First-principles data

Q: What does DFT-r2SCAN give for ScVIr2Sb2 (space group Pmn21)?
A: The hull distance is 0.0 meV atom⁻¹, the energy of cohesion is 5.47 eV atom⁻¹, the crystallographic density Dx is 10.24 g/cm3 and the energy of formation including the spin-orbit interaction is -0.785 eV atom⁻¹.

Task: estimate the HSE06+SOC result for electron transport in KZn(BH4)Cl2 (space group P2_1/m).
Answer: 900 K Seebeck coefficient when doped to 1e+18 carriers per cubic centimeter -569 μV/K, 900 K Seebeck coefficient when doped to 1e+19 carriers per cubic centimeter -372 μV/K, 900 K Seebeck coefficient when doped to 1e+20 carriers per cubic centimeter -186 μV/K and 900 K Seebeck coefficient when doped to 1e+21 carriers per cubic centimeter -65 μV/K

Q: What does r2SCAN+rVV10 give for Dy2GeAt2 (space group R-3m) (remark: 4f levels left out)?
A: The hull distance is 0.0 meV atom⁻¹, the crystallographic density Dx is 8.11 g/cm3 and the energy of formation including the spin-orbit interaction is -1.200 eV atom⁻¹.

Q: What does r2SCAN+rVV10 give for C12H10Br2N2Zn (space group P-1)?
A: The slope of Eg versus pressure is -74.7 meV/GPa, the computed V(dE_g/dV) is 0.86 eV, the computed slope of the minimum direct gap vs. ln(V/V0) is 0.58 eV and the B is 11.5 GPa.